Computed values

- Ag2CuIn3Sn2 (Pm): DFT (LDA) unit cell volume 168.2 Å³, number of atoms in the cell 8
- As6Mo2NbTa (Cm): HISS unit cell volume (20 atoms) 357.0 Å³
- Ge2MoPd (P2_1): DFT (PBEsol) cell volume V 121.0 Å³, number of formula units Z 2
- BaCo2O3 (Imm2): r²SCAN+U cell volume V (12 atoms) 159.8 Å³
- AgCu6 (C2/m): EAM (force field) unit cell volume (14 atoms) 177.6 Å³, volume per atom 12.68 Å³
- La2PPt2Sb (P3m1): DFT (r2SCAN) unit cell volume 141.2 Å³, number of atoms in the cell 6
- Cu4Zn3 (Immm): PET-OMAD-S (machine-learned potential) conventional cell volume (14 atoms) 169.8 Å³
- rock-salt CTi (Fm-3m): LAK volume of the unit cell 82.81 Å³, number of formula units Z 4